Computed values

iridium monoboride (Pnma, No. 62) was studied in r²SCAN, where its total magnetic moment equals 0.00 μB per formula unit.

Ni2InGaO5 (P-1) was studied in r2SCAN+U, where its magnetic moment per formula unit equals 0.00 μB.

SrMo₈O₁₂ (P4/mnc, No. 128) was studied in r²SCAN, where its net moment per formula unit equals 0.00 μB.

Within r2SCAN+rVV10, Rb₂LiAmBr₆ (Fm-3m, No. 225) is found to have a total spin moment of 6.0 μB/formula unit.

Ba₂Ag₃Ge₅ (Ibam, No. 72) was studied in r²SCAN, where its net magnetic moment equals 0.00 μB/formula unit.

Within r2SCAN+rVV10, AgCuBr₂ (P4/nmm, No. 129) is found to have a total magnetic moment of 0.00 μB per formula unit.

SrGaS₃ (C2, No. 5) was studied in r2SCAN+rVV10, where its total magnetic moment equals 0.00 μB per formula unit.

NaAlSi (P4/nmm, No. 129) was studied in r2SCAN+rVV10, where its total spin moment equals 0.00 μB per formula unit.

SrMn2C2 (I4/mmm) was studied in HSE06 (remark: other calculations of this phase find no net moment), where its net magnetic moment equals 4.52 μB/formula unit.

Within r²SCAN, TaMoC (C2/m, No. 12) is found to have a magnetic moment of 0.00 μB per formula unit.

V6PtAl5 (Immm) was studied in r²SCAN, where its magnetic moment equals 0.00 μB per formula unit.

Within WC, FePtNi6 (P4/mmm) is found to have a magnetic moment of 6.94 μB/formula unit.

Within r²SCAN, La2GeMoO8 (I-4) is found to have a total magnetic moment of 0.00 μB per formula unit.

AuCuFe₂O₄ (P-6m2, No. 187) was studied in LAK (remark: another spin order may be lower), where its net magnetic moment equals 10.00 μB per formula unit.

Within r²SCAN, Pu₂Au₂In (P4/mbm, No. 127) (remark: not the ground state) is found to have a total magnetic moment of 11.11 μB per formula unit.

Ba₄Cu₂Fe₂O₉ (C2, No. 5) was studied in r²SCAN, where its total spin moment equals 0.00 μB/formula unit.

Within r2SCAN+D4, AgBiSeBr₂ (Cmcm, No. 63) is found to have a magnetic moment of 0.00 μB per formula unit.

Within r2SCAN+U, Mg7NiMn6O14 (P4mm) is found to have a magnetic moment of 0.00 μB per formula unit.

Within r²SCAN, Sc₃TeS (P2₁/m, No. 11) is found to have a net moment of 0.00 μB/formula unit.

Within r²SCAN, Fe₆GeB₂ (Immm, No. 71) is found to have a net magnetic moment of 14.28 μB/formula unit.

Within r2SCAN+rVV10, Sc₂SnO₄ (C2/c, No. 15) is found to have a magnetic moment of 0.00 μB per formula unit.

Ag₃SiF₇ (Cm, No. 8) was studied in HSE06, where its total magnetic moment equals 0.00 μB/formula unit.

Within r²SCAN, LaTi6O12 (C2/m) (remark: the magnetic order is undecided) is found to have a total magnetic moment of 3.00 μB per formula unit.

Within PBE+D3(BJ), VPtS₄ (C2/m, No. 12) (remark: another spin order may be lower) is found to have a net magnetic moment of 1.11 μB/formula unit.

Within r²SCAN, SrTi₂H₆ (Cm, No. 8) is found to have a magnetic moment of 0.00 μB/formula unit.

Ti2Mn3Al (P63/mmc) was studied in r²SCAN, where its total spin moment equals 0.00 μB/formula unit.

Within r²SCAN, Sn2Sb3Te2 (R-3m) is found to have a magnetic moment of 0.00 μB per formula unit.

Fe4Se3S3 (R32) was studied in PBEsol+SOC (remark: another spin order may be lower), where its total magnetic moment equals 1.58 μB per formula unit.

Eu₂PI (R-3m, No. 166) was studied in PBEsol, where its net moment per formula unit equals 13.94 μB.

Co₂PdPt₅ (I4/mmm, No. 139) was studied in HISS (remark: another spin order may be lower), where its total spin moment equals 7.31 μB/formula unit.

Within r2SCANh, LaIn8Ga16Al7O48 (C2) is found to have a total spin moment of 0.00 μB per formula unit.

Within r²SCAN, Y₃PtO (Cmcm, No. 63) is found to have a net magnetic moment of 0.00 μB/formula unit.